monoclinic Mn$_2$VSe$_4$ (manganese vanadium selenide) (No. 12) by DFT-HSE06 => calculated band gap in one spin channel 1.63 eV